Calculated properties

We ran r2SCAN+rVV10 shifted to the HSE06 gap on AgIn5Se4S4 [P-42m] and found that its theoretical onset above band gap is 0.23 eV, its onset of direct absorption at 10 per μm is 2.95 eV, its direct absorption at 589 nm is 4.1 per μm and its efficiency of an ideal solar cell 0.5 μm thick by direct absorption is 24.9 %.
When B on Ge's site next to a vacancy of Ge in zinc-blende SiGe [F-43m] (an ordered alloy) is calculated with DFT-HSE06 (remark: B_Ge–v_Ge(-2) can rearrange into a lower defect), the net spin moment (charge -2) is 1 μB.
When Li3FeV4O12 [P1] is calculated with r2SCAN+U, the shear modulus is 31 GPa and the Young's modulus is 80 GPa.
When Fe replacing Mg in olivine-type Mg2GeS4 (4a site at (0, 0, 0)) is calculated with r2SCAN with HSE06 band edges, the transition level above valence band (+2/+1) is 0.03 eV, the transition level below conduction band (+2/+1) is 3.46 eV, the transition level above valence band (+1/0) is 1.19 eV, the transition level below conduction band (+1/0) is 2.31 eV, the transition level above valence band (0/-1) is 3.06 eV and the transition level below conduction band (0/-1) is 0.44 eV.
We ran r2SCAN+rVV10 on C12H24Br2N6S3Zn [R3] and found that its gap slope with pressure is 21.3 meV/GPa, its theoretical gap slope with log volume is -0.32 eV, its theoretical least direct gap slope with log volume is -0.18 eV and its hydrostatic bulk modulus is 15.1 GPa.
We ran r2SCAN+rVV10 on NaCl (100) [Fm-3m] on top of Ag2ZnSnS4 (001) [I-42m] and found that its work of separation is 0.429 J/m², its shortest distance across is 2.98 Å and its interface dipole is -0.475 eV.
We ran r2SCAN with spin–orbit coupling on Cu2MnGe [P4/mmm] and found that its magnetic anisotropy constant is 0.56 MJ/m³ and its magnetic anisotropy energy is 0.18 meV per magnetic atom.
When Mg3P2 (100) [Ia-3] on top of BiCuS2 (001) [Pnma] is calculated with r2SCAN+rVV10, the work of separation is 0.876 J/m², the shortest distance across is 2.13 Å and the interface dipole is -0.407 eV.
When BaIr3Sn2 [P6/mmm] is calculated with DFT-r2SCAN, the resistivity times mean free path along worst axis is 40.3 ×10⁻¹⁶ Ω m².
When LiTeOF5 [P-1] is calculated with DFT-r2SCAN, the shear modulus is 5 GPa and the Young's modulus is 14 GPa.
We ran r2SCAN+U on K3CuCd2F9 [C2/m] and found that its volume is 15 Å³ per atom.
We ran r2SCAN shifted to the HSE06 gap on Fr3TeF8 [I-42m] and found that its theoretical onset above band gap is 0.11 eV, its onset of direct absorption at 10 per μm is 1.50 eV, its direct absorption at 589 nm is 0.00 per μm and its efficiency of an ideal solar cell 0.5 μm thick by direct absorption is 6.2 %.
We ran DFT-PBEsol on Ta2Nb2VN5 [P-6m2] and found that its elastic constant C33 is 841.5 GPa, its elastic constant C44 is 240.1 GPa, its Poisson's ratio (Hill average) is 0.218, its longitudinal speed of sound in a polycrystal is 7.834 km/s, its transverse speed of sound in a polycrystal is 4.702 km/s and its elastic Debye temperature is 713.2 K.
When Mg2Tl [P-62m] is calculated with DFT-r2SCAN, the unscreened plasma energy of free electrons is 5.28 eV, the least unscreened plasma energy over polarisations is 4.21 eV, the lowest plasmon is 10.90 eV, the plasmonic quality −ε1/ε2 at 633 nm is 0.60, the sunlight absorbed by an opaque piece is 26 % and the daylight through a 10 nm film is 11 %.
We ran DFT-PBEsol on CsMgBeCl5 [P1] and found that its volume is 29 Å³ per atom.
When P replacing As (site 1 of 3) in SbAs3Te6 [P21/m] (1/12 substitution) is calculated with PET-OMat-S+D3(BJ) (machine-learned potential), the substitution energy is 0.4 eV.
We ran DFT-r2SCAN on amorphous Zr0.74Si0.09B0.17 alloy (remark: a learned potential made the glass; this method failed its lab check) and found that its total thermal conductivity at 300 K is 4.47 W/(m K), its electronic thermal conductivity at 300 K is 3.92 W/(m K) and its vibrational thermal conductivity at 300 K is 0.55 W/(m K).
When MgPb4Se5 [R-3m] is calculated with GFN1-xTB (tight binding) (remark: without LO-TO splitting), the highest zone-center phonon is 208 cm⁻¹.
When Ba3CaMo2O9 [C2] is calculated with r2SCAN+U, the rms displacement at 298 K (Mo, a) is 0.058 Å, the rms displacement at 298 K (Mo, b) is 0.058 Å, the rms displacement at 298 K (Mo, c) is 0.058 Å, the rms displacement at 298 K (O, a) is 0.102 Å, the rms displacement at 298 K (O, b) is 0.104 Å and the rms displacement at 298 K (O, c) is 0.101 Å.
When MnPd2Pb [Fm-3m] ((001) biaxial strain, ε_∥ = +2.4%, ε_⊥ = 0) is calculated with PBEsol+DMFT, the largest lasting moment of a d shell in the paramagnet is 4.087 μB and the largest instantaneous moment of a d shell is 4.152 μB.
We ran HSE06@PBE on the (100) surface of Mg2SSe [Pmmn] (3.8 Å film) and found that its surface ionization energy is 6.1 eV.
We ran DFT-HSE06 on Au5Cu4 [I4/mmm] (remark: doubtful: it relaxed to a cell whose proportions differ from the given one's by over 8%) and found that its volume is 15 Å³ per atom.
When Rb2S3 [Cmc21] is calculated with r2SCAN+rVV10, the gap slope with pressure is 6.8 meV/GPa, the theoretical gap slope with log volume is -0.13 eV, the theoretical least direct gap slope with log volume is -0.08 eV and the hydrostatic bulk modulus is 18.4 GPa.
When MgCdZn2S4 [I-42m] is calculated with DFT-r2SCAN, the electron effective mass is 0.21 electron masses.